[DFT-r2SCAN] Ti4NbNi (P4/mmm): G = 36.6 GPa, E = 101 GPa, Poisson's ratio = 0.38, volumetric mass density = 5.91 g/cm³, modulus of hydrostatic compression = 136 GPa, universal anisotropy index (5G_V/G_R + K_V/K_R − 6) = 3.1
[DFT-HSE06] Rb2PbCe2S6 (C2/m): computed band-gap energy = 1.9 eV